Simulation summary

| Formula | Space group | Method | Result |
|---|---|---|---|
| NOSc₂ | P4/mmm, no. 123 | DFT (r2SCAN) | unit cell volume 44.48 Å³; number of atoms in the cell 4; volume per atom 11.12 Å³ |
| F₃IN₃Zr₃ | P-1, no. 2 | r2SCAN+rVV10 | conventional cell volume 355.2 Å³; number of atoms in the cell 20 |